2H-tungsten(IV) selenide in P63/mmc, #194, Cl–Ta complex (Cl_Se–Ta_W) | HSE06 hybrid DFT | Eb for (Cl_Se–Ta_W) (q = 0) formed from Cl_Se (q = +1) + Ta_W (q = -1) (> 0 is attractive): 0.70 eV